Cu$_{4}$ZrTe$_{4}$ (space group I$\bar{4}$2m) was studied in r2SCAN+rVV10, where its rms atomic displacement of copper per Cartesian direction at 0 K equals 0.051 angstrom, its rms atomic displacement of zirconium per Cartesian direction at 0 K equals 0.036 angstrom and its rms atomic displacement of tellurium per Cartesian direction at 0 K equals 0.038 angstrom.